## Cs2PuTa3O12 (R-3m)
r2SCAN meta-GGA results
electron effective mass: 2.00 m0

## Y8As3NSe4 (R-3m)
r2SCAN meta-GGA results
ε2^inter(0.5 eV): 24
ε2^inter(0.75 eV): 11
ε2^inter(1 eV): 8.8
ε2^inter(1.25 eV): 5.3
ε2^inter(1.5 eV): 4.1
ε2^inter(2 eV): 2.1

## Sc2CdSe4 (I41/amd), Ti at the Sc position, site fraction 1/8
DFT (PBEsol) results
remark: doubtful: the moment doesn't fit the electron count, so bands are partly filled on this k-mesh
net spin magnetisation per cell: 0.889 μB
largest single-site spin moment (m_max): 0.616 μB

## β-Si3N4, at 9 gigapascals
HSE06+BSE results
binding energy of the lowest zero-momentum exciton: 0.433 eV
real part of the complex refractive index at 589 nm with excitonic effects: 2.041
expt.: Si3N4 (β, P63/m) at ambient pressure: refractive index 2.04 (single crystal, at 589 nm, along c, immersion); Si3N4 (γ (spinel type), Fd-3m) at ambient pressure: exciton binding energy 0.6 eV

## YZr2Zn (Immm)
r2SCAN meta-GGA results
ε2^inter(0.5 eV): 62
ε2^inter(0.75 eV): 34
ε2^inter(1 eV): 28
ε2^inter(1.25 eV): 30
ε2^inter(1.5 eV): 30
ε2^inter(2 eV): 21

## V3NiN (Pm-3m), cell parameters taken from V3PtN
r2SCAN meta-GGA results
remark: doubtful: the cells may be in different spin or electronic states, so their differences needn't come from the stated change
DOS within ~0.2 eV of EF: 0.759 states/eV per atom
Voigt–Reuss–Hill shear modulus: 117.3 GPa
VRH Young's modulus: 293.0 GPa
second-order elastic constant C11: 407.5 GPa
second-order elastic constant C12: 87.82 GPa
second-order elastic constant C44: 95.23 GPa

## YAuO2 (P63/mmc), +3% strain along the [11-20] axis, no transverse cell relaxation
HSE06@PBE results
calculated E_gap: 3.34 eV

## NaNiIO6 (P312)
perturbation theory (r²SCAN+U) results
electronic relative permittivity εel provided to AMSET: 4.8

## Nb3CuFe2 (P4/mmm)
r2SCAN meta-GGA results
total magnetic moment per atom: 0.44 μ_B/atom

## LaBiAl2O6 (Imm2)
r2SCAN meta-GGA results
refractive index for polarisation parallel to the a-axis: 2.244
refractive index for light polarized along the b axis: 2.232
refractive index nc (E ∥ c): 2.204

## brown phase BaNd2CuO5
r2SCAN meta-GGA results
remark: 4f moments left out; the magnetic order is undecided
largest site-resolved magnetic moment: 0.61 μB
magnetization: 0.09 T
energetic preference for ferromagnetism over the lowest-lying alternative ordering: 0.0 meV per magnetic atom

## CuMg14NiO16 (Pmmm)
r²SCAN+U results
E above hull: 13 meV/atom
calculated density: 4.01 g/cc

## BaNiAuSn2 (P4/nmm)
r2SCAN meta-GGA results
E_f: -0.51 eV per atom

## GaAlSb2 (P63mc)
r²SCAN+D3(BJ) results
E_f: 0.05 eV per atom

## Fe(AsF3)2(AsF6)2 (P21/c)
r²SCAN+U+rVV10 results
rms vibrational amplitude of iron along a single axis at T = 0 K: 0.049 Å
rms vibrational amplitude of arsenic along a single axis at T = 0 K: 0.049 Å
rms vibrational amplitude of fluorine along a single axis at T = 0 K: 0.073 Å

## Cd2ZnO3 (Imm2), interstitial O, in the growth that favours it most
r²SCAN with HSE06 band edges results
defect formation energy of the +1 charge state for EF at the valence band edge: 1.77 eV
defect formation energy of the 0 charge state for EF at the valence band edge: 2.39 eV
defect formation energy of the -1 charge state for EF at the valence band edge: 4.58 eV

## Sb4Te3 (R-3m), at 300 K
r²SCAN+rVV10 results
median phonon MFP for thermal transport: 9.8 nm
median heat-carrier speed: 1.3 km/s
median τph (heat carriers): 8.1 ps

## ZnTcF6 (R-3)
r2SCAN meta-GGA results
E above hull: 0.0 meV/atom
cohesive energy: 4.15 eV per atom
calculated density: 4.48 g/cc

## Rb2KScF6 (I4/m), (112) surface plane, terminated by 2 F, with F beneath, from the bulk band edges
r2SCAN meta-GGA results
valence band maximum below the vacuum level: 8.37 eV

## Cs2CeAcS4 (P2/m)
r²SCAN+rVV10 results
main component Vzz of the EFG tensor at Ac: 17.7 ×10²¹ V/m²
(Vxx − Vyy)/Vzz at the Ac site: 0.29

## KInF3 (R-3)
vdW-DF results
incompressibility: 30 GPa

## Na3AcNp2Te6 (C2/m)
HSE06 hybrid DFT results
calculated E_gap: 1.40 eV

## Ta3Rh5 (Cmmm)
HSE06 hybrid DFT results
E_f: -0.72 eV per atom

## La4MgZn2Al (R-3m)
r2SCAN meta-GGA results
400–700 nm absorption cross section per volume of a sphere in water in the small-particle limit: 17 μm²/μm³
700–1350 nm absorption cross section per volume of a sphere in water in the small-particle limit: 4.5 μm²/μm³